Calculated properties

| Crystal | Theory | Interface energy [J/m²] |
|---|---|---|
| Cr on CdTe(110) | r2SCAN | 2.14 |
| interface between pentamolybdenum trisilicide and gallium antimonide (001) | r2SCAN | 1.67 |
| interface between cobalt disilicide and silicon (001), with F segregated at the interface | r2SCAN | 0.32 |
| interface between titanium monoselenide and gallium arsenide (001) | r2SCAN | 1.00 |
| interface between Hf3Si2 and silicon (111), with S segregated at the interface | r2SCAN | 0.52 |
| interface between Mo3Ge and Ga2AsSb (001) | r2SCAN | 1.27 |
| CaSi on InGaP2(110) | r2SCAN | -0.60 |
| interface between Rh2Sn and N-terminated diamond (001) | r2SCAN | 4.12 |
| interface between HfZn2 and c-BN (110) | r2SCAN | 2.49 |
| V3B2 on GaN(000-1) | r2SCAN | 2.02 |
| interface between titanium diantimonide and aluminum nitride (0001) | r2SCAN | 2.01 |
| interface between beryllium and cadmium selenide (0001) | r2SCAN | 1.28 |
| interface between platinum monogermanide and SiGe (001) | r2SCAN | 0.608 |
| MgAg on AlN(000-1) | r2SCAN | 1.85 |
| interface between niobium disilicide and 4H-SiC (000-1) | r2SCAN | 2.55 |
| interface between PtSn and silicon (110) | r2SCAN | 0.57 |
| interface between titanium carbide and germanium (111) | r2SCAN | 0.55 |
| Mg2Au on 6H-SiC(0001) | r2SCAN | 1.62 |
| interface between rhodium silicide and beryllium telluride (001) | r2SCAN | 1.54 |
| interface between iridium and boron arsenide (110) | r2SCAN | 1.07 |
| interface between lutetium monosilicide and AlGaAs2 (110) | r2SCAN | 0.26 |
| interface between titanium carbide and InGaAs2 (001) | r2SCAN | 0.79 |
| interface between calcium monosilicide and germanium (110) | r2SCAN | -0.102 |
| HfIr3 on ZnO(10-10) | r2SCAN | -0.36 |
| Re on GaAs(110) | r2SCAN | 1.73 |
| interface between NbPd3 and germanium (111) | r2SCAN | 0.18 |
| interface between ZrNi2Ga and AlGaN2 (000-1) | r2SCAN | 0.42 |
| Ir2Si on Si(001), with segregated Mg | r2SCAN | -0.21 |
| interface between iridium and aluminum nitride (000-1) | r2SCAN | 2.67 |
| ZrAl3 on Ga2AsP(110) | r2SCAN | 1.03 |
| interface between VNi2 and gallium nitride (000-1) | r2SCAN | 1.92 |
| Be on 4H-SiC(000-1) | r2SCAN | 2.05 |